Crystal; Symmetry; Case; Method; Remark; Result
tetragonal Ga2SnTe; I-42d, tetragonal; -; HSE06+SOC; -; "intrinsic carrier concentration ni at T = 300 K 2.6e+13 per cm³; intrinsic carrier concentration ni at T = 600 K 2.3e+16 per cm³; intrinsic carrier concentration ni at T = 900 K 4.2e+17 per cm³"
RbCrF6; R-3; -; PBEsol+DMFT; -; "max. long-lived d moment (PM state) 0.997 Bohr magnetons; maximum instantaneous local moment of a d shell 1.662 Bohr magnetons"
Ba2NF(0001) deposited on CeO2(111); -; -; r2SCAN+rVV10; -; "work of separation (WoS) 1.06 J/m2; d_min (film–substrate) 2.38 Å; interface dipole -1.47 eV"
LaMnAgGe2; I-4m2; -; r2SCAN+SOC; -; "magnetic anisotropy energy density -0.47 MJ/m³; E_MAE -0.30 meV per magnetic atom; spin magnetisation 0.46 T"
SrCu2O2; I41/amd; (001) surface, ending in half a plane of SrO2 over 2 Cu; DFT-r2SCAN; -; γ_surf 1.0 J/m2
orthorhombic PuRuB4; Cmmm, orthorhombic; -; DFT-r2SCAN; -; density of electronic states at εF 0.34 per eV per atom
hexagonal Ti5AlC2; P-6m2, hexagonal; -; PET-OMAD-S (machine-learned potential); -; "isotropic shear modulus μ (Hill approximation) 78.40 GPa; E_Hill 195.1 GPa; C11 264.6 GPa; C12 80.60 GPa; C13 61.72 GPa; C33 215.3 GPa"
tetragonal Sr2Ni3IrGe4; P-4m2, tetragonal; -; DFT-r2SCAN; -; volume per atom 18 A^3/atom
triclinic SrBi2B4O10; P-1, triclinic; -; DFT-r2SCAN; -; static εr 13
trigonal Ba3CaIr2O9; P-3m1, trigonal; -; DFT-r2SCAN; may be too low, without LO-TO splitting; highest lattice vibrational frequency 772 cm-1
Ni2GaO4; Fd-3m; neutral Ni vacancy, Ni-rich; r2SCAN+U; -; unrelaxed defect formation energy 5.55 eV
triclinic CoNb2S6; P-1, triclinic; -; r2SCAN+rVV10; may be too low, without LO-TO splitting; highest lattice vibrational frequency 419 cm-1
SmPuN2Br; P21/m; -; r2SCAN shifted to the HSE06 gap; 4f levels left out; "calculated energy difference ΔE (absorption onset minus band gap) 0.14 eV; photon energy at which the direct absorption coefficient reaches 10 μm⁻¹ 1.84 eV; α_dir(589 nm) 23 per μm; limiting efficiency of a 0.5-micrometre-thick solar cell based on the direct absorption spectrum 24.4 %"
TlMoCl6; R-3m; -; r2SCAN+U+rVV10; -; "shortest Mo–Cl distance 2.34 Å; shortest Tl–Cl distance 3.43 Å"
orthorhombic BaSrAgIn; Amm2, orthorhombic; -; DFT-r2SCAN; -; "orbital-resolved DOS at EF for Ba 5d (eV⁻¹ per Ba atom) 0.85; orbital-resolved DOS at EF for Sr 4d (eV⁻¹ per Sr atom) 0.67; orbital-resolved DOS at EF for Ag 4d (eV⁻¹ per Ag atom) 0.042; orbital-resolved DOS at EF for In 5s (eV⁻¹ per In atom) 0.021; orbital-resolved DOS at EF for In 5p (eV⁻¹ per In atom) 1.17"
HfSiO4; I41/amd; Ni migration by the interstitial mechanism, zircon-type, charge 0; DFT-HSE06; -; [0 0 1] migration barrier 0.15 eV